Sr$_5$Al$_6$ (P$\bar{6}$m2) by r2SCAN meta-GGA → reflectance at 450 nm 49 %, reflectance at 550 nm 52 %, reflectance at 633 nm 52 %, reflectance at 650 nm 52 %